DFT results

crystal; space group; system; theory; defect formation energy ΔH_D,q (q = 0, E_F = E_V) [eV]; defect formation energy ΔH_D,q (q = -1, E_F = E_V) [eV]
Zr2Pt2GaSb; I-42d, no. 122; Ge_Sb, at the allowed chemical potentials that minimize its formation energy; r2SCAN with HSE06 band edges; 0.67; 0.71